{"formula": "Cu₂WO₄", "sg": "P1̄", "xc": "r2SCAN + SOC", "remark": "The undoped crystal's own electrons and holes change the coefficient by 10 μV/K or more up to 10¹⁹ per cm³ at 900 K, and the second set's often at heavier doping and lower temperature too. Those values, of which some even have their sign reversed, hang on the gap, and on giving electrons and holes the same relaxation time. r2SCAN usually makes a gap too narrow. HSE06 gives these bands a gap of 2.29 eV; The holes are so heavy that they may hop rather than move in bands, which the calculation assumes", "undoped Seebeck coefficient with scattering by density of states (600 K) [μV/K]": -726, "undoped Seebeck coefficient with scattering by density of states (900 K) [μV/K]": -536}
{"formula": "BaPd2Au", "sg": "R-3m", "case": "(11-20) surface, 11.6 Å film", "xc": "DFT (LDA)", "density of states within about 0.2 eV of the Fermi level [states/eV per atom]": 0.367}
{"formula": "Y₆P₃TeSe₂", "sg": "C2/m", "xc": "vdW-DF3-opt1", "formation energy [eV per atom]": -1.81}
{"formula": "Tl₂HgCd₃Te₅", "sg": "Cm", "xc": "r2SCAN+rVV10", "mean linear thermal expansion at 300 K in the full quasi-harmonic approximation by r2SCAN [10⁻⁶/K]": 11.4, "share of the positive part of the expansion at 300 K that modes with a negative Grüneisen parameter cancel, by r2SCAN [%]": 14}
{"formula": "IrSn2", "sg": "I4/mcm", "xc": "DFT-HSE06", "density of states within about 0.2 eV of the Fermi level [states/eV per atom]": 0.232}
{"formula": "(H3O)I·2H2O", "sg": "Cc", "xc": "r2SCAN+rVV10 shifted to the HSE06 gap", "refractive index at long wavelengths": 1.70, "electronic permittivity": 2.91, "refractive index at 589 nm": 1.74, "birefringence at long wavelengths": 0.012, "birefringence at 589 nm": 0.009, "Abbe number": 33}
{"formula": "antiperovskite La3InO", "sg": "Pm-3m", "case": "at 1.5 GPa", "xc": "DFT-r2SCAN", "lowest optical phonon at the zone centre (negative if imaginary) [cm⁻¹]": 90.14}
{"formula": "IrCo₂GeSi₂", "sg": "Amm2", "xc": "PBEsol+DMFT", "largest lasting moment of a d shell in the paramagnet [μB]": 0.204, "largest instantaneous moment of a d shell [μB]": 1.346, "mass enhancement of the quasiparticles": 1.323}
{"formula": "Na₂LaYSe₄", "sg": "P2/m", "case": "neutral vacant Na site (site 2 of 2), 32-atom host supercell", "xc": "DFT-HSE06", "remark": "doubtful", "net spin moment of the cell [μB]": 0.000, "largest spin moment on one atom [μB]": 0.000}
{"formula": "CsIrSe2", "sg": "P63/mmc", "xc": "DFT-r2SCAN", "lowest optical phonon at the zone centre (negative if imaginary) [cm⁻¹]": 31.81, "mean electronic relative permittivity": 9.134, "long-wavelength refractive index (mean over directions)": 3.022}
{"formula": "LaSc3P4", "sg": "Cmmm", "xc": "DFT-PBEsol", "formation energy [eV per atom]": -1.47}
{"formula": "MgHgTe2", "sg": "P3m1", "xc": "DFT-r2SCAN", "lowest optical phonon at the zone centre (negative if imaginary) [cm⁻¹]": 18.21}
{"formula": "ordered Rb₁.₅K₀.₅MnCl₄", "sg": "P3̄m1", "xc": "DFT-HSE06", "calculated band gap [eV]": 5.23}
{"formula": "SiN2", "sg": "Pa-3", "case": "+1.5% uniaxial strain along [110], other dimensions held", "xc": "DFT-PBEsol", "static dielectric constant": 11.4}
{"formula": "C2/m NbTe2(10-1) on Ia-3 Dy2O3(110)", "xc": "r2SCAN+rVV10 with HSE06 band edges", "remark": "this method failed a lab check: a barrier's change between two metals on one substrate; 4f levels left out", "electron barrier [eV]": 3.37, "hole barrier [eV]": 2.12}
{"formula": "Fr₃LaNb₂O₈", "sg": "P3̄m1", "xc": "DFT-r2SCAN", "hole mass (in the ab plane) [m_e]": 7.5, "hole mass (along c) [m_e]": 4.2}
{"formula": "KNa2PO3S", "sg": "Cm", "xc": "DFT-r2SCAN", "electron density of states mass [m_e]": 0.43, "effective density of conduction states at 300 K [per cm³]": 7.2e+18, "distance to the next conduction band [eV]": 1.77, "hole mass [m_e]": 5.1, "hole density of states mass [m_e]": 14, "effective density of valence states at 300 K [per cm³]": 1.3e+21}
{"formula": "ordered K₀.₂₅Na₀.₇₅N₃", "sg": "P422", "xc": "DFT-r2SCAN", "bulk modulus [GPa]": 31}
{"formula": "Sr3Ga4Si2", "sg": "C2/m", "xc": "DFT-r2SCAN", "interband ε2 (0.5 eV)": 16, "interband ε2 (0.75 eV)": 8.8, "interband ε2 (1 eV)": 9.1, "interband ε2 (1.25 eV)": 8.0, "interband ε2 (1.5 eV)": 7.6, "interband ε2 (2 eV)": 15}
{"formula": "Ta4W2Al3C3", "sg": "C2/c", "xc": "DFT-r2SCAN", "electrons per atom (filled shells, C 2p)": 3.2, "band centre from the Fermi level (filled shells, C 2p) [eV]": -5.73}
{"formula": "Zr₃Ta₃SiGe₂", "sg": "P6̄", "xc": "DFT-r2SCAN", "volume [Å³ per atom]": 18.3}
{"formula": "Sr₃Sc₄O₉", "sg": "R3", "case": "n-type carriers", "xc": "r2SCAN + SOC", "Seebeck coefficient at 300 K (doping 1e+18 per cm³) [μV/K]": -628, "Seebeck coefficient at 300 K (doping 1e+19 per cm³) [μV/K]": -434, "Seebeck coefficient at 300 K (doping 1e+20 per cm³) [μV/K]": -263, "Seebeck coefficient at 300 K (doping 1e+21 per cm³) [μV/K]": -124}
{"formula": "La4SnCBi", "sg": "Cmcm", "xc": "DFT-r2SCAN", "net magnetic moment [μB per atom]": 0.07}
{"formula": "Sr₂Ca₂Bi₂O", "sg": "I4/mmm", "xc": "r2SCAN+rVV10", "field gradient Vzz (O) [×10²¹ V/m²]": 1.66, "field gradient's asymmetry (O)": 0.00, "quadrupole coupling size (O) [MHz]": 1.03, "highest NQR line (O) [MHz]": 0.308}